formula  symmetry  theory  remark  result
copper indium ditelluride (CuInTe2)  I-42d  HSE06+D3  -  unit cell volume (16 atoms) 463.5 Å³
PbCdS2 (lead cadmium sulfide)  P4/mmm  LDA  -  volume of the conventional unit cell (4 atoms) 88.86 Å³
intermetallic Ti2Al  I4/mmm  LDA  -  unit cell volume (Z = 2) 94.73 Å³; volume per atom 15.79 Å³
Cu2SiSe3  Cc  r2SCAN  -  unit cell volume 496.1 Å³; number of formula units Z 4; volume per atom 20.67 Å³
KRhNp2S4  Cmcm  r2SCAN  -  unit-cell volume (32 atoms) 749.8 Å³
CsTlMg2Cl6 (cesium thallium magnesium chloride)  P-6m2  PET-OMAD-S (machine-learned potential)  -  unit cell volume (10 atoms) 261.7 Å³; volume per atom 26.17 Å³
Al8C3N4  R-3m  r2SCAN  -  unit cell volume (hexagonal axes) 493.7 Å³; number of formula units Z 3; volume per atom 10.97 Å³
Al2PBi  R-3m  PBEsol  -  unit cell volume (hexagonal axes) 245.5 Å³; number of atoms in the cell 12
AuCuGa2Te2Se2  C2  PET-MAD-S 1.6+D3(BJ) (machine-learned potential)  -  unit cell volume 405.2 Å³; number of atoms in the cell 16
intermetallic Ti5In2Sn  I4/mmm  PBEsol  -  unit cell volume (16 atoms) 286.9 Å³; volume per atom 17.93 Å³
CoCu5  Pm  HSE12  doubtful: this method may have relaxed the cell to another structure than the given one  cell volume V 73.38 Å³; number of formula units Z 1
chernovite (yttrium orthoarsenate)  -  r2SCAN  -  unit cell volume 315.8 Å³; number of formula units Z 4
In2AgP (indium silver phosphide)  Cmcm  PET-OMAD-S (machine-learned potential)  doubtful: it relaxed to a cell whose proportions differ from the given one's by over 8%  cell volume 338.0 Å³; number of formula units Z 4
WGeC2  P3m1  PET-OMat-S (machine-learned potential)  -  unit cell volume (4 atoms) 51.15 Å³
strontium tungsten oxide (SrWO4)  P21/c  r²SCAN+U  -  volume of the conventional unit cell 640.3 Å³; number of atoms in the cell 48
trirutile magnesium bismuthate  -  r2SCAN  -  cell volume (18 atoms) 229.0 Å³
intermetallic Ba2PbBi2  Cmc21  r2SCAN  -  unit cell volume 830.2 Å³; number of atoms in the cell 20; volume per atom 41.51 Å³
V2AsPO8  I-4  MACE-MPA-0 (machine-learned potential)  -  cell volume 878.5 Å³; number of formula units Z 4; volume per atom 18.30 Å³
NiAs-type AlAs  P63/mmc  LDA  -  volume of the conventional unit cell 70.99 Å³; number of atoms in the cell 4
barium copper sulfide fluoride (BaCuSF)  P4/nmm  SevenNet-0 (machine-learned potential)  -  volume of the unit cell 155.6 Å³; number of formula units Z 2; volume per atom 19.45 Å³
AuAlSe2 (gold aluminum selenide)  I-42d  CAM-B3LYP  -  unit cell volume (16 atoms) 392.8 Å³
Sc2S2Se  P-3m1  PBE+D3(BJ)  -  volume of the conventional unit cell (5 atoms) 134.9 Å³
wurtzite SiGe  P63mc  MS2  -  unit-cell volume (4 atoms) 85.54 Å³; volume per atom 21.38 Å³
NiMgGa  Amm2  r²SCAN+rVV10  -  unit cell volume 192.8 Å³; number of formula units Z 4; volume per atom 16.07 Å³
EuRu4Sb12 (europium ruthenium antimonide)  Im-3  PBE  -  cell volume V 830.3 Å³; number of atoms in the cell 34
double perovskite barium magnesium tungstate  -  PBEsol  -  unit cell volume (40 atoms) 525.9 Å³
As4S2Se2BrCl3  Pm  PBE+D3(BJ)  -  cell volume V 279.1 Å³; number of atoms in the cell 12
intermetallic CaPdAuGa  R3m  r²SCAN+SOC  -  cell volume V (hexagonal axes, Z = 3) 249.1 Å³; volume per atom 20.76 Å³
MnZnGeO4  R-3  HSE06  -  unit cell volume (hexagonal axes) 1759 Å³; number of formula units Z 18
Cu12SnVAs2S16  I-42m  r2SCAN  -  volume of the unit cell (Z = 2) 1169 Å³
CaCu6Ge2 (calcium copper germanide)  P4/mmm  r2SCAN  -  unit cell volume 132.5 Å³; number of formula units Z 1; volume per atom 14.72 Å³
Sr2PtAl  R3m  HSE06  -  unit cell volume (hexagonal axes) 411.7 Å³; number of atoms in the cell 12; volume per atom 34.31 Å³